Calculated properties

compound & space group & theory & result \\
\hline
YRu4Sn6 & I-42m & DFT-r2SCAN & unscreened plasma energy ħω_pl 1.5 eV; ⟨v_F²⟩^(1/2) 0.17 ×10⁶ m/s; density of states at the Fermi level for both spins 0.65 per eV per atom; total e–ph coupling constant 0.47; transport EPC parameter 0.49; phonon energy at which the cumulative transport electron-phonon coupling reaches half its total 13 meV \\
CaYPt$_{2}$ & P4/mmm & PBEsol + SOC & unscreened plasma energy ħω_pl 5.8 eV; ⟨v_F²⟩^(1/2) 0.79 ×10⁶ m/s; density of states at the Fermi level for both spins 0.43 per eV per atom; total e–ph coupling constant 0.23; transport EPC parameter 0.25; phonon energy at which the cumulative transport electron-phonon coupling reaches half its total 7.6 meV \\
FeCo$_{2}$Ge$_{2}$ & Pmma & DFT-PBEsol & plasma frequency of the majority-spin carriers 2.6 eV; Fermi-level DOS of majority-spin electrons 0.42 per eV per atom; λ (majority spin) 0.34; λ$_{tr}$ (majority spin) 0.28; ħω_p (minority spin) 2.3 eV; minority-spin DOS at E$_{F}$ 0.46 per eV per atom \\
D019 Fe$_{3}$Ga & - & DFT-PBEsol & plasma frequency of the majority-spin carriers 2.3 eV; Fermi-level DOS of majority-spin electrons 0.45 per eV per atom; λ (majority spin) 0.24; λ$_{tr}$ (majority spin) 0.29; ħω_p (minority spin) 1.8 eV; minority-spin DOS at E$_{F}$ 0.35 per eV per atom \\
Ta$_{4}$N$_{5}$ & I4/m & DFT-r2SCAN & unscreened plasma energy ħω_pl 5.3 eV; ⟨v_F²⟩^(1/2) 0.87 ×10⁶ m/s; logarithmic moment ω$_{ln}$ of the Eliashberg function 9.6 meV; α²F(ω)/ω-weighted RMS phonon energy 24 meV; λ⟨(ħω)²⟩ 840 meV²; λ-weighted median phonon energy 8.9 meV \\
LaAuSb2 & P4/nmm & DFT-r2SCAN & unscreened plasma energy ħω_pl 4.5 eV; ⟨v_F²⟩^(1/2) 0.97 ×10⁶ m/s; density of states at the Fermi level for both spins 0.22 per eV per atom; total e–ph coupling constant 0.41; transport EPC parameter 0.74; phonon energy at which the cumulative transport electron-phonon coupling reaches half its total 8.9 meV \\
LaRh$_{6}$Ge$_{4}$ & P$\bar{6}$m2 & DFT-r2SCAN & unscreened plasma energy ħω_pl 3.1 eV; ⟨v_F²⟩^(1/2) 0.41 ×10⁶ m/s; density of states at the Fermi level for both spins 0.36 per eV per atom; total e–ph coupling constant 0.25; transport EPC parameter 0.25; phonon energy at which the cumulative transport electron-phonon coupling reaches half its total 18 meV \\
LaPd$_{2}$Ga$_{3}$ & P6/mmm & DFT-r2SCAN & plasma frequency along the a axis 6.0 eV; ħω_p,c 5.0 eV \\
SmPdTl & P$\bar{6}$2m & DFT-r2SCAN & unscreened plasma energy ħω_pl 3.4 eV; ⟨v_F²⟩^(1/2) 0.41 ×10⁶ m/s; density of states at the Fermi level for both spins 0.62 per eV per atom; total e–ph coupling constant 0.50; transport EPC parameter 0.51; phonon energy at which the cumulative transport electron-phonon coupling reaches half its total 9.3 meV \\
CaPdZnSi$_{2}$ & I$\bar{4}$m2 & DFT-r2SCAN & unscreened plasma energy ħω_pl 5.2 eV; ⟨v_F²⟩^(1/2) 0.83 ×10⁶ m/s; logarithmic moment ω$_{ln}$ of the Eliashberg function 19 meV; α²F(ω)/ω-weighted RMS phonon energy 26 meV; λ⟨(ħω)²⟩ 180 meV²; λ-weighted median phonon energy 17 meV \\
LuFe2B2 & I4/mmm & DFT-PBEsol & plasma frequency of the majority-spin carriers 3.9 eV; Fermi-level DOS of majority-spin electrons 0.28 per eV per atom; λ (majority spin) 0.66; λ$_{tr}$ (majority spin) 0.62; ħω_p (minority spin) 2.2 eV; minority-spin DOS at E$_{F}$ 0.32 per eV per atom \\
Ti$_{2}$BN & Cmcm & DFT-r2SCAN & plasma frequency along the a axis 3.9 eV; plasma frequency along the b axis 3.1 eV; ħω_p,c 4.2 eV \\
half-Heusler MgPdSb & - & PBEsol + SOC & unscreened plasma energy ħω_pl 6.0 eV; ⟨v_F²⟩^(1/2) 0.82 ×10⁶ m/s; logarithmic moment ω$_{ln}$ of the Eliashberg function 13 meV; α²F(ω)/ω-weighted RMS phonon energy 16 meV; λ⟨(ħω)²⟩ 91 meV²; λ-weighted median phonon energy 14 meV \\
YCoC$_{2}$ & Amm2 & DFT-r2SCAN & unscreened plasma energy ħω_pl 2.1 eV; ⟨v_F²⟩^(1/2) 0.25 ×10⁶ m/s; density of states at the Fermi level for both spins 0.33 per eV per atom; total e–ph coupling constant 0.26; transport EPC parameter 0.27; phonon energy at which the cumulative transport electron-phonon coupling reaches half its total 31 meV \\
Pd5Au2In & I4/mmm & PBEsol + SOC & unscreened plasma energy ħω_pl 3.8 eV; ⟨v_F²⟩^(1/2) 0.41 ×10⁶ m/s; logarithmic moment ω$_{ln}$ of the Eliashberg function 11 meV; α²F(ω)/ω-weighted RMS phonon energy 14 meV; λ⟨(ħω)²⟩ 25 meV²; λ-weighted median phonon energy 12 meV \\
CsCl-type NiGa & - & DFT-r2SCAN & unscreened plasma energy ħω_pl 7.4 eV; ⟨v_F²⟩^(1/2) 0.79 ×10⁶ m/s; density of states at the Fermi level for both spins 0.40 per eV per atom; total e–ph coupling constant 0.48; transport EPC parameter 0.57; phonon energy at which the cumulative transport electron-phonon coupling reaches half its total 12 meV \\
CaRu2As2 & I4/mmm & DFT-r2SCAN & unscreened plasma energy ħω_pl 3.8 eV; ⟨v_F²⟩^(1/2) 0.61 ×10⁶ m/s; logarithmic moment ω$_{ln}$ of the Eliashberg function 15 meV; α²F(ω)/ω-weighted RMS phonon energy 19 meV; λ⟨(ħω)²⟩ 96 meV²; λ-weighted median phonon energy 15 meV \\
Ca$_{4}$PtZn$_{3}$ & Pmm2 & DFT-r2SCAN & plasma frequency along the a axis 3.9 eV; plasma frequency along the b axis 4.9 eV; ħω_p,c 2.8 eV \\
CaTaIr$_{2}$Al & I$\bar{4}$m2 & DFT-r2SCAN & unscreened plasma energy ħω_pl 3.7 eV; ⟨v_F²⟩^(1/2) 0.37 ×10⁶ m/s; density of states at the Fermi level for both spins 0.75 per eV per atom; total e–ph coupling constant 0.50; transport EPC parameter 0.54; phonon energy at which the cumulative transport electron-phonon coupling reaches half its total 12 meV \\
Ti3GaN & Cmcm & DFT-r2SCAN & plasma frequency along the a axis 5.2 eV; plasma frequency along the b axis 1.9 eV; ħω_p,c 3.3 eV \\
HP-LaPtSn & - & PBEsol + SOC & unscreened plasma energy ħω_pl 2.0 eV; ⟨v_F²⟩^(1/2) 0.37 ×10⁶ m/s; density of states at the Fermi level for both spins 0.27 per eV per atom; total e–ph coupling constant 0.17; transport EPC parameter 0.19; phonon energy at which the cumulative transport electron-phonon coupling reaches half its total 9.8 meV \\
palladium triphosphide & Im$\bar{3}$ & DFT-r2SCAN & unscreened plasma energy ħω_pl 2.5 eV; ⟨v_F²⟩^(1/2) 0.28 ×10⁶ m/s; logarithmic moment ω$_{ln}$ of the Eliashberg function 29 meV; α²F(ω)/ω-weighted RMS phonon energy 36 meV; λ⟨(ħω)²⟩ 850 meV²; λ-weighted median phonon energy 33 meV \\
Mg$_{4}$Ir$_{2}$GeSi & P$\bar{6}$m2 & DFT-r2SCAN & unscreened plasma energy ħω_pl 5.1 eV; ⟨v_F²⟩^(1/2) 0.90 ×10⁶ m/s; density of states at the Fermi level for both spins 0.21 per eV per atom; total e–ph coupling constant 0.24; transport EPC parameter 0.26; phonon energy at which the cumulative transport electron-phonon coupling reaches half its total 15 meV \\
NiCu$_{2}$Zn & P4/mmm & DFT-r2SCAN & unscreened plasma energy ħω_pl 6.0 eV; ⟨v_F²⟩^(1/2) 0.81 ×10⁶ m/s; logarithmic moment ω$_{ln}$ of the Eliashberg function 18 meV; α²F(ω)/ω-weighted RMS phonon energy 20 meV; λ⟨(ħω)²⟩ 47 meV²; λ-weighted median phonon energy 19 meV \\
Sc$_{2}$GaN & R$\bar{3}$m & DFT-r2SCAN & plasma frequency along the a axis 5.0 eV; ħω_p,c 3.6 eV \\
Ta$_{2}$Co & I4/mcm & PBEsol + SOC & plasma frequency along the a axis 3.4 eV; ħω_p,c 3.3 eV \\